First-principles data

trigonal Au2CaSrGe2 (P-3m1) by DFT-r2SCAN -> energy above hull 41 meV/atom, cohesive energy 3.81 eV/atom, states at Fermi level 0.33 per eV per atom, unenhanced Sommerfeld coefficient 4.74 mJ/(mol K²), density 7.77 g/cm³, formation energy with spin-orbit coupling -0.749 eV/atom